PET-OMat-S (machine-learned potential) gives Y4HfZr3O14 in R-3m (-3% biaxial strain in the (0001) plane) an elastic strain energy of 23.89 meV/atom and an average in-plane stress (tensile positive) of -10.09 GPa.
DFT-LDA predicts that monoclinic Rb2CaCd2O4 in No. 12 (remark: doubtful) has a hole effective mass mh* harmonically averaged over directions of 1.492 m_e.
HSEsol predicts that tetragonal CaAgZnSi2 in No. 119 (ε_biax = -1.5% in the (001) plane) has a minimum optical phonon frequency ω_min at the Γ point (imaginary modes negative) of 104.8 1/cm.
r2SCAN + spin-orbit coupling predicts that holes in HfSi2O6 in C2/c has an absolute Seebeck coefficient S(T = 300 K) at doping level N = 1e+18 cm⁻³ of 711 uV/K, an absolute Seebeck coefficient S(T = 300 K) at doping level N = 1e+19 cm⁻³ of 513 uV/K, an absolute Seebeck coefficient S(T = 300 K) at doping level N = 1e+20 cm⁻³ of 316 uV/K and an absolute Seebeck coefficient S(T = 300 K) at doping level N = 1e+21 cm⁻³ of 135 uV/K.
r2SCAN+rVV10 predicts that cubic Pd(100) on a trigonal La2O3(0001) substrate, lattice match 3 has a shortest distance across the interface of 2.04 Å and an interface dipole of 0.931 eV.
r²SCAN gives NaAgO in I4/mmm a Fröhlich polaron constant α of conduction electrons of 0.974, an electron polaron binding energy Ep of 45 meV, an electron-polaron mass m_pol of 0.71 m_e, a Frohlich coupling strength for holes of 2.38, a hole polaron stabilization energy of 113 meV and a polaron mass for holes of 5.7 m_e.
r²SCAN predicts that tetragonal LiSrN in No. 131 has an electronic contribution to the dielectric constant of 5.85, an ionic contribution to the dielectric constant of 6.56, a n of 2.42, a double refraction of 0.227, a below-gap reflectance of 0.172 and an αel of 7.96 Å³ per formula unit.
r²SCAN gives Pt on Si's site next to interstitial Si in diamond cubic Si in Fd-3m (remark: Pt_Si–Si_i(+1) has rearranged away from the named sites) an association energy (energy released on pairing) for (Pt_Si–Si_i)^• formed from Pt_Si^× + Si_i^• of 2.94 eV.